C6H10O (P212121) by r2SCAN+rVV10 => shear modulus 6.2 GPa, Young's modulus 15.6 GPa, Poisson ratio 0.27, density 1.23 g/cm³, hydrostatic bulk modulus 11.2 GPa, universal anisotropy index 0.76
Y2MnFeO6 (P21/c) by r2SCAN+U => electron mass (along b) 1.0 m_e, electron mass (along a) 1.3 m_e, electron mass (normal to the ab plane) 3.2 m_e
Zr5Pd3 (Pmmm) by r2SCAN => density 8.16 g/cm³
VMo2 intermetallic (P21/m) by r2SCAN => reflectance at 589 nm 60.36 %, refractive index at 193 nm 0.845
V4W3Ru intermetallic (Pmmm) by r2SCAN => field gradient Vzz (Ru) 6.55 ×10²¹ V/m², field gradient's asymmetry (Ru) 0.21, quadrupole coupling size (Ru) 72.9 MHz, highest NQR line (Ru) 21.7 MHz
Sr3Co2O5Cl2 (Imm2) by r2SCAN+U => rms displacement at 298 K (O, a) 0.091 Å, rms displacement at 298 K (O, b) 0.105 Å, rms displacement at 298 K (O, c) 0.099 Å, rms displacement at 298 K (Cl, a) 0.099 Å, rms displacement at 298 K (Cl, b) 0.114 Å, rms displacement at 298 K (Cl, c) 0.098 Å
rubidium beryllium chromium telluride RbBeCrTe3 (Cmcm) by r2SCAN+rVV10 => site moments (Cr) 3.24 μB
calcium titanium nitride Ca4TiN4 (P-1), vacant calcium site (VCa), 2i site at (0.26, 0.77, 0.52), under the growth conditions most favorable for the defect by r2SCAN with HSE06 band edges => formation energy with Fermi level in mid gap 2.92 eV
Cs3U2Ge2O11 (P21/c) by r2SCAN+U => volume 19.2 Å³/atom
TaNbCSe2 (P3m1) by rev-vdW-DF2 => density of states within about 0.2 eV of the Fermi level 0.198 states/eV per atom
half-Heusler FeZrTe by r2SCAN => volume 18.5 Å³/atom
zirconium copper silicide Zr3Cu4Si6 (I4/mmm), (1 0 1) slab, top layer Si, then Cu and Zr by r2SCAN => work function 4.81 eV